When CrCo2Ni in R-3m is calculated with DFT-r2SCAN, the hull distance is 131 meV atom⁻¹, the cohesive energy is 4.28 eV per atom, the DOS(E$_{F}$) is 0.85 per eV per atom, the bare Sommerfeld coefficient is 8.04 mJ/(mol K²) and the crystal density is 8.56 g/cc.
We ran DFT-r2SCAN on Cu$_{4}$Ga$_{2}$Sr in I4/mcm and found that its hull distance is 30 meV atom⁻¹, its cohesive energy is 3.52 eV per atom, its DOS(E$_{F}$) is 0.39 per eV per atom, its bare Sommerfeld coefficient is 6.51 mJ/(mol K²) and its crystal density is 7.06 g/cc.
When Na14Ba14CaN6 in Fm-3m is calculated with DFT-r2SCAN, the hull distance is 0.0 meV atom⁻¹, the cohesive energy is 2.49 eV per atom, the DOS(E$_{F}$) is 0.53 per eV per atom, the bare Sommerfeld coefficient is 43.8 mJ/(mol K²) and the crystal density is 2.71 g/cc.
We ran DFT-r2SCAN on Au$_{5}$Pd$_{6}$Y in Cmmm and found that its hull distance is 0.0 meV atom⁻¹, its cohesive energy is 4.21 eV per atom, its DOS(E$_{F}$) is 0.25 per eV per atom, its bare Sommerfeld coefficient is 7.2 mJ/(mol K²), its crystal density is 14.15 g/cc and its SOC-corrected formation energy is -0.394 eV per atom.
We ran DFT-r2SCAN on Cu$_{3}$Ni$_{5}$Zn$_{3}$ in P1 and found that its hull distance is 58 meV atom⁻¹, its cohesive energy is 3.66 eV per atom, its DOS(E$_{F}$) is 0.56 per eV per atom, its bare Sommerfeld coefficient is 14.5 mJ/(mol K²) and its crystal density is 9.05 g/cc.
When AlSe$_{8}$V$_{4}$ in F-43m is calculated with DFT-r2SCAN, the hull distance is 12 meV atom⁻¹, the cohesive energy is 4.23 eV per atom, the DOS(E$_{F}$) is 0.07 per eV per atom, the bare Sommerfeld coefficient is 2.1 mJ/(mol K²) and the crystal density is 5.39 g/cc.
When Cu$_{5}$Ga$_{2}$Ti in P4/mmm is calculated with DFT-r2SCAN, the hull distance is 54 meV atom⁻¹, the cohesive energy is 3.88 eV per atom, the DOS(E$_{F}$) is 0.38 per eV per atom, the bare Sommerfeld coefficient is 7.28 mJ/(mol K²) and the crystal density is 8.19 g/cc.
We ran DFT-r2SCAN on CuMg$_{4}$Y$_{5}$ in P4/mmm and found that its hull distance is 21 meV atom⁻¹, its cohesive energy is 3.25 eV per atom, its DOS(E$_{F}$) is 0.75 per eV per atom, its bare Sommerfeld coefficient is 17.7 mJ/(mol K²) and its crystal density is 3.84 g/cc.
When BiPd$_{2}$ in Cmc2$_{1}$ is calculated with DFT-r2SCAN, the hull distance is 44 meV atom⁻¹, the cohesive energy is 3.72 eV per atom, the DOS(E$_{F}$) is 0.27 per eV per atom, the bare Sommerfeld coefficient is 1.92 mJ/(mol K²), the crystal density is 12.27 g/cc and the SOC-corrected formation energy is -0.161 eV per atom.
When Mn3Pd5 in P4/mmm is calculated with DFT-r2SCAN, the hull distance is 20 meV atom⁻¹, the cohesive energy is 4.23 eV per atom, the DOS(E$_{F}$) is 0.25 per eV per atom, the bare Sommerfeld coefficient is 4.80 mJ/(mol K²) and the crystal density is 9.80 g/cc.
We ran DFT-r2SCAN on Ta6C5 in C2/m and found that its hull distance is 0.0 meV atom⁻¹, its cohesive energy is 8.52 eV per atom, its DOS(E$_{F}$) is 0.30 per eV per atom, its bare Sommerfeld coefficient is 7.8 mJ/(mol K²), its crystal density is 14.45 g/cc and its SOC-corrected formation energy is -0.712 eV per atom.
We ran r2SCAN+rVV10 on BaSb$_{2}$Zn in Pnma and found that its hull distance is 0.0 meV atom⁻¹, its cohesive energy is 3.13 eV per atom, its DOS(E$_{F}$) is 0.07 per eV per atom, its bare Sommerfeld coefficient is 0.68 mJ/(mol K²), its crystal density is 6.17 g/cc and its SOC-corrected formation energy is -0.758 eV per atom. In the lab, BaSb2Zn (SrZnBi2 type, I4/mmm) shows a density of 6.12 g/cm³ (single crystal, X-ray density, X-ray diffraction).
When Ba$_{5}$In$_{6}$ in P-6m2 is calculated with DFT-r2SCAN, the hull distance is 43 meV atom⁻¹, the cohesive energy is 2.79 eV per atom, the DOS(E$_{F}$) is 0.57 per eV per atom, the bare Sommerfeld coefficient is 14.9 mJ/(mol K²) and the crystal density is 5.60 g/cc.
When Au$_{5}$La$_{5}$Pd$_{2}$ in C2/m is calculated with DFT-r2SCAN, the hull distance is 21 meV atom⁻¹, the cohesive energy is 4.63 eV per atom, the DOS(E$_{F}$) is 0.59 per eV per atom, the bare Sommerfeld coefficient is 16.7 mJ/(mol K²), the crystal density is 10.2 g/cc and the SOC-corrected formation energy is -0.894 eV per atom.
When Au$_{2}$Sr in Imma is calculated with DFT-r2SCAN, the hull distance is 0.0 meV atom⁻¹, the cohesive energy is 3.67 eV per atom, the DOS(E$_{F}$) is 0.28 per eV per atom, the bare Sommerfeld coefficient is 1.98 mJ/(mol K²), the crystal density is 10.78 g/cc and the SOC-corrected formation energy is -0.783 eV per atom.
When AlY$_{2}$Zn$_{2}$ in P4/mbm is calculated with DFT-r2SCAN, the hull distance is 31 meV atom⁻¹, the cohesive energy is 3.39 eV per atom, the DOS(E$_{F}$) is 0.90 per eV per atom, the bare Sommerfeld coefficient is 10.55 mJ/(mol K²) and the crystal density is 5.16 g/cc.
When Ag$_{2}$BaLa in P2$_{1}$/m is calculated with DFT-r2SCAN, the hull distance is 48 meV atom⁻¹, the cohesive energy is 3.15 eV per atom, the DOS(E$_{F}$) is 0.92 per eV per atom, the bare Sommerfeld coefficient is 8.64 mJ/(mol K²) and the crystal density is 6.44 g/cc.
When AlNbTa$_{6}$ in Cmmm is calculated with DFT-r2SCAN, the hull distance is 61 meV atom⁻¹, the cohesive energy is 7.29 eV per atom, the DOS(E$_{F}$) is 1.02 per eV per atom, the bare Sommerfeld coefficient is 19.20 mJ/(mol K²), the crystal density is 14.15 g/cc and the SOC-corrected formation energy is -0.072 eV per atom.
When η-TiNi3 in P63/mmc is calculated with DFT-r2SCAN, the hull distance is 0.0 meV atom⁻¹, the cohesive energy is 5.13 eV per atom, the DOS(E$_{F}$) is 0.17 per eV per atom, the bare Sommerfeld coefficient is 1.60 mJ/(mol K²) and the crystal density is 8.17 g/cc.
When MnO$_{7}$Si$_{2}$Yb in C2 is calculated with r2SCAN+U, the hull distance is 52 meV atom⁻¹, the DOS(E$_{F}$) is 0.13 per eV per atom, the bare Sommerfeld coefficient is 3.4 mJ/(mol K²), the crystal density is 5.23 g/cc and the SOC-corrected formation energy is -2.969 eV per atom.
We ran DFT-r2SCAN on Al$_{4}$ScY in F-43m and found that its hull distance is 11 meV atom⁻¹, its cohesive energy is 4.30 eV per atom, its DOS(E$_{F}$) is 0.58 per eV per atom, its bare Sommerfeld coefficient is 8.16 mJ/(mol K²) and its crystal density is 3.50 g/cc.
We ran DFT-r2SCAN on GeInIr in P4/nmm and found that its hull distance is 30 meV atom⁻¹, its cohesive energy is 4.73 eV per atom, its DOS(E$_{F}$) is 0.44 per eV per atom, its bare Sommerfeld coefficient is 3.09 mJ/(mol K²), its crystal density is 10.98 g/cc and its SOC-corrected formation energy is -0.260 eV per atom.
When Lu3BiSe2 in P-3m1 is calculated with DFT-r2SCAN, the hull distance is 55 meV atom⁻¹, the cohesive energy is 4.84 eV per atom, the DOS(E$_{F}$) is 0.38 per eV per atom, the bare Sommerfeld coefficient is 5.34 mJ/(mol K²), the crystal density is 10.09 g/cc and the SOC-corrected formation energy is -1.440 eV per atom.
We ran r2SCAN+rVV10 on Ba$_{2}$GaNPt in P2$_{1}$/m and found that its hull distance is 22 meV atom⁻¹, its cohesive energy is 4.48 eV per atom, its DOS(E$_{F}$) is 0.24 per eV per atom, its bare Sommerfeld coefficient is 2.80 mJ/(mol K²), its crystal density is 7.83 g/cc and its SOC-corrected formation energy is -0.782 eV per atom.